| Formula | Space group | Case | Functional | Remark | Result |
|---|---|---|---|---|---|
| FeS6F2 | P-1 | - | r2SCAN+rVV10 | - | density-of-states mass of conduction electrons 2.0 m0; conduction-band effective DOS at 300 K 7.3e+19 per cm³; energy separation to the next conduction band of the same spin 0.38 eV; hole effective mass 12 m0; m_dh* 14 m0; effective density of states for holes at T = 300 K 1.3e+21 per cm³ |
| MgSn₂HgTe₄ (magnesium tin mercury telluride) | P2/m | point defect V(Hg)×, 32-atom supercell | r²SCAN | - | near-Fermi-level density of states (DOS, window half-width ≈ 0.4 eV) 0.265 states/eV per atom |
| Cd2HgSTe2 | Imm2 | - | GGA-PBEsol | - | Voigt–Reuss–Hill shear modulus 14.02 GPa; Hill-averaged Young's modulus 38.22 GPa; isotropic Poisson ratio (VRH) 0.363; speed of sound (longitudinal, polycrystalline) 3.196 km s⁻¹; aggregate shear-wave velocity V_S 1.483 km s⁻¹; Θ_D (elastic) 158.4 K |
| Hf₂SnSb₃ (hafnium tin antimonide) | P4̄m2 | point defect V(Sb)× (8-fold site), 24 atoms per supercell, pure elements as reference | HSE06 | doubtful: it includes the strain energy of another functional's geometry | formation energy 0.83 eV |
| RbScPb intermetallic | P4/nmm | - | HSE06 | - | computed bandgap energy 1.14 eV |
| Ru₇IrO₁₆ (ruthenium iridium oxide) | Immm | absolute temperature 600 K | r²SCAN | - | median mean free path of heat-carrying phonons 75 nm; median heat-carrier speed 4.0 km s⁻¹; median relaxation time τ of the heat carriers 16 ps |
| amorphous Al53La47 oxide | - | - | r2SCAN+rVV10 | a learned potential made the glass | mass per unit volume 4.83 g cm⁻³ |
| Y2FeCoSi4 | Amm2 | - | r²SCAN | - | number of electrons in occupied 4d states per Y atom 2.2; occupied Y 4d band center relative to the Fermi level -2.86 eV; number of electrons in occupied 3d states per Fe atom 7.0; occupied Fe 3d band center relative to the Fermi level -2.13 eV; number of electrons in occupied 3d states per Co atom 8.1; occupied Co 3d band center relative to the Fermi level -1.81 eV |
| Na2CdGeSe4 | C2 | - | r2SCAN+rVV10 shifted to the HSE06 gap | - | zero-frequency electronic refractive index 2.37; electronic dielectric constant 5.61; refractive index at 589 nm 2.56; birefringence Δn at long wavelengths 0.198; Δn(589 nm) 0.206; direct absorption onset at α = 1 μm⁻¹ 2.58 eV |
| ordered Hg₀.₂₅Cd₀.₇₅Se | P4̄3m | absolute temperature 300 K | r2SCAN+rVV10 | - | κ_L 1.1 W/mK; lattice contribution to thermal conductivity in the isotopically pure limit 1.1 W/mK; lattice thermal conductivity at a grain size of 100 nm 0.95 W/mK; thermal diffusivity due to phonons 0.80 mm²/s; heat capacity at constant volume (C_v) 1.40 MJ/(m³ K); C_v-weighted anharmonic phonon linewidth as % of frequency 3.4 |
| BiAl₂S₄ (bismuth aluminum sulfide) | P4/nnc | point defect V(S) | r2SCAN with HSE06 band edges | - | number of unpaired electrons in the +2 charge state 0.00; number of unpaired electrons in the 0 charge state 0.00; number of unpaired electrons in the -1 charge state 1 |
| Sr₃Ba₃Sb₄As₂ | P6̄2m | - | r2SCAN+rVV10 | - | principal EFG component V_zz at the As site 29.3 ×10²¹ V/m²; EFG asymmetry parameter η at the As site 0.00; unsigned quadrupole coupling constant (QCC) of As 221 MHz; As NQR frequency ν_NQR (highest line) 110 MHz |
| Li3ScCl6 | C2 | - | r²SCAN | - | magnetic moment 0.00 Bohr magnetons per atom |
| Cu₂MgMn₃O₈ (copper magnesium manganese oxide) | P4₃32 | - | r2SCAN+U | - | E above hull 4 meV atom⁻¹; theoretical density 5.17 g cm⁻³ |
| Ti₄TaPt₅ intermetallic | P4/mmm | - | r²SCAN | - | EFG asymmetry parameter η at the Ta site 0.00 |
| α-ZnSO₄ | - | point defect Cl(O), Wyck. 4c, x/a = 0.13, y/b = 0.25, z/c = 0.77 | r2SCAN with HSE06 band edges | By its imaginary polar vibration the perfect crystal would distort at 0 K, and these numbers are for the undistorted form | E(−/+) - E_VBM 3.22 eV; E_CBM - E(−/+) 3.01 eV |
| Fe₃Ag₃Zn₂ intermetallic | P4/mmm | - | r²SCAN | the magnetic order is undecided | magnetic moment 0.00 Bohr magnetons per atom |
| In₂TeSSe | Cc | - | TASK | - | computed lowest direct bandgap 2.704 eV |
| In(101) [I4/mmm] on a PtTe₂(0001) [P3̄m1] substrate | - | - | r2SCAN+rVV10 | - | ideal work of separation 0.690 J/m²; shortest nearest-neighbour distance across the interface 3.09 angstrom; work function difference (In minus PtTe₂) -0.533 eV |
| Mo₂Ti₂Se₅Te₃ | P3m1 | (0001) biaxial strain, ε = +1% | r2SCAN+rVV10 | - | atomic volume 23.7 Å³ per atom |
| Cs3Ho2Br9 | R-3c | - | r2SCAN+rVV10 | without LO-TO splitting | highest optical phonon frequency at Γ 199 cm-1 |
| SnSiS₂Se₂ | C2 | - | LDA | - | frequency of the lowest Γ-point optical mode (negative values denote imaginary frequencies) 49.46 cm-1 |
| C₃₆H₂₆Cd₂Cl₄N₈ | P1̄ | - | r2SCAN+rVV10 | - | number of electrons in occupied 1s states per H atom 0.7; centroid of the occupied H 1s PDOS (E_VBM = 0) -6.34 eV; number of electrons in occupied 3p states per Cl atom 5.7; centroid of the occupied Cl 3p PDOS (E_VBM = 0) -1.75 eV |
| LaOTeS₂ | P4/nmm | - | r²SCAN | - | unscreened plasma energy of the conduction electrons 5.92 eV; minimum unscreened plasma energy over polarizations 0.15 eV; first (lowest) plasmon energy 3.45 eV; transparency window width above the plasmon energy 0.00 eV; plasmonic quality factor −ε_1/ε_2 at 633 nm 0.91; fraction of incident sunlight absorbed by an opaque specimen 37 % |